## Ti2CN [R-3m, #166]
r²SCAN results
imaginary part of the interband dielectric function at 3 eV: 12
imaginary part of the interband dielectric function at 5 eV: 9.4

## ZrPt7Ge2 [I4/mmm]
r²SCAN results
imaginary part of the interband dielectric function at 0.5 eV: 26
imaginary part of the interband dielectric function at 0.75 eV: 26
imaginary part of the interband dielectric function at 1 eV: 22
imaginary part of the interband dielectric function at 1.25 eV: 19
imaginary part of the interband dielectric function at 1.5 eV: 23
imaginary part of the interband dielectric function at 2 eV: 36

## WAlSi [I4mm]
r²SCAN results
imaginary part of the interband dielectric function at 0.5 eV: 0.50
imaginary part of the interband dielectric function at 0.75 eV: 17
imaginary part of the interband dielectric function at 1 eV: 35
imaginary part of the interband dielectric function at 1.25 eV: 19
imaginary part of the interband dielectric function at 1.5 eV: 13
imaginary part of the interband dielectric function at 2 eV: 9.7

## Zr4MgS8 [C2/m, #12]
r²SCAN results
imaginary part of the interband dielectric function at 3 eV: 6.2
imaginary part of the interband dielectric function at 5 eV: 4.6

## CaYbAsBr [R3m]
r²SCAN+rVV10 results
imaginary part of the interband dielectric function at 0.5 eV: 8.2
imaginary part of the interband dielectric function at 0.75 eV: 5.4
imaginary part of the interband dielectric function at 1 eV: 4.6
imaginary part of the interband dielectric function at 1.25 eV: 2.7
imaginary part of the interband dielectric function at 1.5 eV: 1.9
imaginary part of the interband dielectric function at 2 eV: 1.4

## Sb2Po2S [R-3m]
r²SCAN+rVV10 results
imaginary part of the interband dielectric function at 3 eV: 21
imaginary part of the interband dielectric function at 5 eV: 2.6

## Hf3Te4 [C2/m, #12]
r²SCAN+rVV10 results
imaginary part of the interband dielectric function at 0.5 eV: 31
imaginary part of the interband dielectric function at 0.75 eV: 38
imaginary part of the interband dielectric function at 1 eV: 23
imaginary part of the interband dielectric function at 1.25 eV: 13
imaginary part of the interband dielectric function at 1.5 eV: 8.0
imaginary part of the interband dielectric function at 2 eV: 6.2

## Ba2IrIn6 [P-3m1]
r²SCAN results
imaginary part of the interband dielectric function at 0.5 eV: 89
imaginary part of the interband dielectric function at 0.75 eV: 56
imaginary part of the interband dielectric function at 1 eV: 47
imaginary part of the interband dielectric function at 1.25 eV: 28
imaginary part of the interband dielectric function at 1.5 eV: 24
imaginary part of the interband dielectric function at 2 eV: 17

## Al5ZnY6 [Cmmm, #65]
r²SCAN results
imaginary part of the interband dielectric function at 0.5 eV: 4.3
imaginary part of the interband dielectric function at 0.75 eV: 4.8
imaginary part of the interband dielectric function at 1 eV: 10
imaginary part of the interband dielectric function at 1.25 eV: 23
imaginary part of the interband dielectric function at 1.5 eV: 42
imaginary part of the interband dielectric function at 2 eV: 30

## Al9Zn4Y11 [Cmmm, #65]
r²SCAN results
imaginary part of the interband dielectric function at 0.5 eV: 49
imaginary part of the interband dielectric function at 0.75 eV: 38
imaginary part of the interband dielectric function at 1 eV: 30
imaginary part of the interband dielectric function at 1.25 eV: 26
imaginary part of the interband dielectric function at 1.5 eV: 27
imaginary part of the interband dielectric function at 2 eV: 24

## Zn4Ga5Al2 [C2/m]
r²SCAN results
imaginary part of the interband dielectric function at 0.5 eV: 176
imaginary part of the interband dielectric function at 0.75 eV: 110
imaginary part of the interband dielectric function at 1 eV: 81
imaginary part of the interband dielectric function at 1.25 eV: 61
imaginary part of the interband dielectric function at 1.5 eV: 50
imaginary part of the interband dielectric function at 2 eV: 32

## Ta2RuRh [C2/m]
r²SCAN results
imaginary part of the interband dielectric function at 0.5 eV: 93
imaginary part of the interband dielectric function at 0.75 eV: 64
imaginary part of the interband dielectric function at 1 eV: 40
imaginary part of the interband dielectric function at 1.25 eV: 31
imaginary part of the interband dielectric function at 1.5 eV: 34
imaginary part of the interband dielectric function at 2 eV: 28

## TeSe [Cmcm]
r²SCAN+rVV10 results
imaginary part of the interband dielectric function at 0.5 eV: 160
imaginary part of the interband dielectric function at 0.75 eV: 124
imaginary part of the interband dielectric function at 1 eV: 55
imaginary part of the interband dielectric function at 1.25 eV: 27
imaginary part of the interband dielectric function at 1.5 eV: 15
imaginary part of the interband dielectric function at 2 eV: 6.5

## Al2PtRhTi2 [P-6m2, #187]
r²SCAN results
imaginary part of the interband dielectric function at 0.5 eV: 99
imaginary part of the interband dielectric function at 0.75 eV: 65
imaginary part of the interband dielectric function at 1 eV: 44
imaginary part of the interband dielectric function at 1.25 eV: 33
imaginary part of the interband dielectric function at 1.5 eV: 26
imaginary part of the interband dielectric function at 2 eV: 21

## LaMgAu4Ga2 [R-3m]
r²SCAN results
imaginary part of the interband dielectric function at 3 eV: 12
imaginary part of the interband dielectric function at 5 eV: 6.2

## Bi4Pt3RhBa2 [P-4m2, #115]
r²SCAN+rVV10 results
imaginary part of the interband dielectric function at 3 eV: 9.3
imaginary part of the interband dielectric function at 5 eV: 9.2